DFT results

Crystal, Symmetry, Case, measured, Method, Remark, Result
(011) beta-ReCl4 surface, -, "Cl termination above Cl, Cl and Cl", -, r²SCAN+rVV10, -, "Cl surface-atom displacement along the outward normal, referenced to the slab center 0.03 Å"
Hf16.67Si16.67O66.67 glass (at.%), -, "Pt at an interstitial site, site average", -, DFT (r2SCAN), the same calculation in HSE06 failed its lab check; a learned potential made the glass, (2+/3+) CTL above the VBM -0.27 eV; (+/2+) CTL above the VBM 1.53 eV; (0/+) CTL above the VBM 1.61 eV; (−/0) CTL above the VBM 3.52 eV; (0/2+) CTL above the VBM 1.57 eV
YScTi2V2Ir4, No. 21, under biaxial strain of -4.5% in the (001) plane, -, DFT (r2SCAN), -, a-axis length 5.653 Å; b 9.874 Å; lattice parameter c 6.261 Å; crystallographic density Dx 10.46 g/cm3; mean NN distance 2.567 Å; distance from vanadium to the closest atom in its first coordination shell 2.433 Å
tetragonal SnP, -, -, -, DFT (r2SCAN), -, ΔSC 0.024 meV; London penetration length 31 nm; SC coherence length (ξ) 8700 nm; γ (with electron-phonon mass enhancement) 1.6 mJ/(K² mol of formula units); N(EF) for both spins 0.24 per eV per atom; Drude plasma frequency 7.4 eV
NiGaAl, No. 62, -, -, DFT (r2SCAN), -, L* (CIELAB colour) 74; CIELAB red-green coordinate a* 2; yellowness (b*) 6; C*ab 6
L21 GdAu2In, -, -, -, DFT (r2SCAN), -, mean atoms-in-molecules (AIM) charge on Gd 1.66 e; mean atoms-in-molecules (AIM) charge on Au -1.03 e; mean atoms-in-molecules (AIM) charge on In 0.41 e
Li4InAsO6, No. 5, "F-for-O substitution, direct coordinates 0.22 0.01 0.73, Wyckoff symbol 4c", -, r²SCAN with HSE06 band edges, -, emission FWHM at 300 K for hole capture in charge state -1 0.78 eV
BaAg2SnS4, No. 23, -, "band gap = 1.88 eV (orthorhombic, single crystal)", hybrid DFT (HSE06), -, calculated minimum direct energy gap 1.87 eV; bandgap calculated with spin–orbit coupling (SOC) 1.32 eV